DFT results

Task: estimate the DFT-r2SCAN result for CrIr3 (space group Pm-3m).
Answer: unit cell volume (4 atoms) 55.12 Å³ and volume per atom 13.78 Å³

Q: What does PET-OMat-S (machine-learned potential) give for CoRh6Pt (space group P4/mmm)?
A: The unit cell volume (Z = 1) is 111.3 Å³.

Q: What does MACE-MPA-0 (machine-learned potential) give for cesium sodium iron chloride double perovskite (space group Fm-3m)?
A: The unit cell volume (Z = 4) is 1162 Å³.

Q: What does DFT (LDA) give for ZnSnO2 (space group P4mm)?
A: The unit cell volume (Z = 1) is 64.47 Å³.

Task: estimate the PET-OMat-S (machine-learned potential) result for Mg2AgZn3 (space group R-3m).
Answer: unit cell volume (hexagonal axes, 18 atoms) 311.4 Å³

Task: estimate the DFT-r2SCAN result for CSi3 (space group P-4m2).
Answer: unit cell volume (Z = 1) 58.73 Å³

Q: What does r2SCAN+rVV10 give for W2TeSSe2 (space group Pm)?
A: The unit cell volume is 255.5 Å³ and the number of formula units Z is 2.

Q: What does SevenNet-0 (machine-learned potential) give for Zn5S2SeTe2 (space group Cm)?
A: The unit cell volume (20 atoms) is 488.2 Å³.

Task: estimate the MACE-MPA-0 (machine-learned potential) result for NbMn2 (space group P63/mmc).
Answer: unit cell volume (12 atoms) 157.9 Å³

Q: What does DFT-PBEsol give for ThCr2Si2-type LaIr2Si2?
A: The unit cell volume (10 atoms) is 172.4 Å³.

Task: estimate the r2SCAN+rVV10 result for Cd2BeTe3 (space group Cmc21).
Answer: unit cell volume (24 atoms) 716.9 Å³

Task: estimate the SevenNet-0 (machine-learned potential) result for Ni9ZnP2 (space group P4/mmm).
Answer: unit cell volume 130.2 Å³, number of formula units Z 1 and volume per atom 10.85 Å³